Zr0.25Lu0.75Ge2 in Cmcm, random alloy | r²SCAN | average Zr–Ge nearest-neighbor distance: 2.94 Å | average Lu–Ge nearest-neighbor distance: 2.97 Å